Compound  Symmetry  Functional  abs. cross section per particle volume (small sphere in water, 400–700 nm) [μm²/μm³]  abs. cross section per particle volume (small sphere in water, 700–1350 nm) [μm²/μm³]
Ti2V2Ru  I4/mmm  r2SCAN  9.7  4.5